Simulation summary

## AuAl (Pnma)
r²SCAN results
unit cell volume (Z = 4): 138.1 Å³